Computed values

With GGA-PBEsol, we obtain for ScSi$_3$ (space group Cmcm, No. 63) a volume of the unit cell of 258.1 Å³ and a number of atoms in the cell of 16. Calculations on Ti$_2$MnCdC (space group P4/mmm, No. 123) with GGA-PBEsol yield a volume of the unit cell of 67.00 Å³ and a number of formula units Z of 1. With r²SCAN, we obtain for PdAsO$_4$ (space group Cm, No. 8) a volume of the unit cell (Z = 4) of 264.0 Å³. Calculations on AgAlS$_2$ (space group P3m1, No. 156) with GGA-PBEsol yield a volume of the unit cell (4 atoms) of 71.47 Å³. With HSE, we obtain for Ga3AlP2As2 (space group Pmm2) a volume of the unit cell of 173.2 Å³, a number of atoms in the cell of 8 and a volume per atom of 21.65 Å³. With optB86b-vdW, we obtain for KNa$_2$AsO$_4$ (space group I$\bar{4}$2m, No. 121) a volume of the unit cell (16 atoms) of 241.1 Å³. With GGA-PBEsol, we obtain for YScAu2Cd2 (space group P4/mmm) a volume of the unit cell of 121.6 Å³ and a number of formula units Z of 1. With PBE+D3(BJ), we obtain for Au3Ga3Se5Te (space group Cm) a volume of the unit cell (24 atoms) of 591.1 Å³ and a volume per atom of 24.63 Å³. With r²SCAN, we obtain for Ag$_3$Zn$_2$F$_7$ (space group I4/mmm, No. 139) a volume of the unit cell (Z = 2) of 317.3 Å³. With r²SCAN, we obtain for barite-type BaSeO$_4$ a volume of the unit cell of 380.2 Å³, a number of formula units Z of 4 and a volume per atom of 15.84 Å³. Calculations on ZrZnInAl (space group Pmmm) with GGA-PBEsol yield a volume of the unit cell (4 atoms) of 71.85 Å³. With vdW-DF2, we obtain for CaIrO$_3$ (space group Cmcm, No. 63) a volume of the unit cell of 245.0 Å³ and a number of formula units Z of 4. Calculations on LaCrCl2F4 (space group I4/mmm) with PBEsol+U yield a volume of the unit cell of 361.4 Å³ and a number of formula units Z of 2. Calculations on In$_5$Ga (space group C2/m, No. 12) with HSE12s yield a volume of the unit cell of 304.7 Å³ and a number of formula units Z of 2. With SCAN+rVV10, we obtain for Ta2Co (space group I4/mcm) a volume of the unit cell of 179.3 Å³ and a number of formula units Z of 4. With rev-vdW-DF2, we obtain for higher manganese silicide Mn$_{15}$Si$_{26}$ a volume of the unit cell (Z = 4) of 1948 Å³. Calculations on Hf$_2$ZrS$_6$ (space group Cm, No. 8) with SOGGA yield a volume of the unit cell (Z = 2) of 385.7 Å³ and a volume per atom of 21.43 Å³. With EAM (force field), we obtain for AgPb (space group Pm$\bar{3}$m, No. 221) a volume of the unit cell of 46.29 Å³ and a number of formula units Z of 1. With r2SCANh, we obtain for LaPO$_4$ (space group P2$_1$/c, No. 14) a volume of the unit cell (24 atoms) of 307.0 Å³. With GGA-PBEsol, we obtain for TaNb$_2$Bi$_3$ (space group I4$_1$md, No. 109) a volume of the unit cell (24 atoms) of 536.8 Å³ and a volume per atom of 22.37 Å³. Calculations on chalcopyrite CuAlSe$_2$ with PBE0 yield a volume of the unit cell (Z = 4) of 350.4 Å³. Calculations on Ca$_2$TiNbO$_6$ (space group P4/mmm, No. 123) with CHGNet 0.3.0 (machine-learned potential) yield a volume of the unit cell of 126.4 Å³ and a number of atoms in the cell of 10. With GGA-PBE, we obtain for Hg$_2$STe (space group P$\bar{4}$m2, No. 115) a volume of the unit cell (4 atoms) of 127.1 Å³. With revPBE+D3(BJ), we obtain for NaBiSe2 (space group R-3m) a volume of the unit cell (hexagonal axes, 12 atoms) of 308.6 Å³ and a volume per atom of 25.72 Å³. With r²SCAN, we obtain for CsKMgSe$_2$ (space group P$\bar{4}$m2, No. 115) a volume of the unit cell (Z = 1) of 171.1 Å³ and a volume per atom of 34.23 Å³. With r2SCAN+U+rVV10, we obtain for GeVI$_4$ (space group C2/m, No. 12) a volume of the unit cell of 409.9 Å³ and a number of atoms in the cell of 12. Calculations on ZrTiO$_4$ (space group I$\bar{4}$m2, No. 119) with r²SCAN yield a volume of the unit cell of 154.3 Å³ and a number of atoms in the cell of 12. With r²SCAN, we obtain for CuAu-ordered InGaSb$_2$ (space group P$\bar{4}$m2, No. 115) a volume of the unit cell of 128.1 Å³, a number of formula units Z of 1 and a volume per atom of 32.02 Å³. Calculations on Sc$_2$SbP (space group P6$_3$/mmc, No. 194) with r²SCAN yield a volume of the unit cell (8 atoms) of 176.1 Å³. With r²SCAN, we obtain for CuAuSiTe$_3$ (space group Cc, No. 9) a volume of the unit cell (Z = 4) of 663.4 Å³. Calculations on Ag$_4$Sn$_2$Se$_3$STe$_2$ (space group P1, No. 1) with optPBE-vdW yield a volume of the unit cell of 363.9 Å³, a number of formula units Z of 1 and a volume per atom of 30.33 Å³. With GGA-PBEsol, we obtain for CaY2Au2AgIn3 (space group Amm2) a volume of the unit cell of 403.0 Å³ and a number of atoms in the cell of 18.